Compound, Symmetry, Method, Result
barium nickel scandium sulfide (BaNiScS₃), Cmcm, DFT (r2SCAN), unit cell volume (Z = 4) 506.6 Å³; volume per atom 21.11 Å³
cesium potassium strontium fluoride (Cs₂KSrF₆), Fm3̄m, DFT (r2SCAN), unit cell volume 898.8 Å³; number of atoms in the cell 40